First-principles data

With SevenNet-0 (machine-learned potential), we obtain for Sc4S3O5 (Cm) a volume of the conventional unit cell (Z = 2) of 399.0 Å³.

With DFT (LDA), we obtain for SrNbO2S (P4/mmm) a cell volume V (Z = 1) of 78.08 Å³.

With DFT-PBEsol, we obtain for Au2AsPS8 (P-4) a unit cell volume (12 atoms) of 257.2 Å³.

Calculations on K2MoCl4 (I4/mmm) with r2SCAN+rVV10 yield a cell volume V (28 atoms) of 784.3 Å³.

With DFT-r2SCAN, we obtain for LaC (I4/mmm) a volume of the unit cell (4 atoms) of 81.84 Å³.

Calculations on ordered Ba0.5Sr0.5ZrO3 (P4/mmm) with rigid-ion Morse (force field) yield a volume of the unit cell (10 atoms) of 145.8 Å³.

Calculations on MgO (P42/mnm) with DFT-PBEsol yield a unit-cell volume (Z = 4) of 99.48 Å³.

Calculations on CaPb2Te3 (P-3m1) with PET-OMAD-S (machine-learned potential) yield a volume of the unit cell (6 atoms) of 198.0 Å³.

With DFT-r2SCAN, we obtain for NbWAu8 (P4/m) a unit cell volume (Z = 1) of 172.3 Å³.

With MACE-MPA-0 (machine-learned potential), we obtain for ordered Cd0.2Zn0.8S0.8Te0.2 (R3m) a cell volume (hexagonal axes, 30 atoms) of 694.6 Å³ and a volume per atom of 23.15 Å³.

With r2SCAN+rVV10, we obtain for rhombohedral Bi2Te3 (R-3m) a unit-cell volume (hexagonal axes) of 528.0 Å³ and a number of formula units Z of 3.

With DFT-r2SCAN, we obtain for CuGa3Nd (I4mm) a unit-cell volume of 184.4 Å³ and a number of formula units Z of 2.

Calculations on stannite-type CdCu2Se4Sn with r2SCAN+rVV10 yield a cell volume V of 386.9 Å³ and a number of formula units Z of 2.

With DFT-PBEsol, we obtain for InScSe2 (R-3m) a unit-cell volume (hexagonal axes) of 290.9 Å³, a number of atoms in the cell of 12 and a volume per atom of 24.24 Å³.

With r2SCANh, we obtain for As2InO8Y (I-4m2) a volume of the unit cell (24 atoms) of 300.2 Å³.

With DFT-r2SCAN, we obtain for AuBeNb5Si (Fmmm) a cell volume V of 1037 Å³ and a number of formula units Z of 8.

Calculations on HfZr2Ti3Nb3Ga3 (Cmm2) with DFT-PBEsol yield a unit cell volume (Z = 2) of 420.0 Å³.

Calculations on AgIn5O8 (F-43m) with r2SCAN+rVV10 yield a unit cell volume (Z = 4) of 770.0 Å³ and a volume per atom of 13.75 Å³.

With HISS, we obtain for As2GeSn (I-42d) (remark: doubtful: it relaxed to a cell whose proportions differ from the given one's by over 8%) a volume of the conventional unit cell of 402.1 Å³, a number of formula units Z of 4 and a volume per atom of 25.13 Å³.

Calculations on WP2 (Cmc21) with DFT-r2SCAN yield a volume of the unit cell of 177.4 Å³ and a number of formula units Z of 4.

Calculations on Cd4CuSe5 (I-4) with DFT-r2SCAN yield a volume of the conventional unit cell of 537.8 Å³ and a number of atoms in the cell of 20.

With DFT-r2SCAN, we obtain for AsNiRh (P4/nmm) a conventional cell volume of 78.48 Å³ and a number of formula units Z of 2.

Calculations on AsPo2 (P21/c) with r2SCAN+rVV10 yield a unit-cell volume (24 atoms) of 792.0 Å³.

With SevenNet-0 (machine-learned potential), we obtain for MgNi5 (Cmmm) a cell volume (Z = 2) of 139.3 Å³.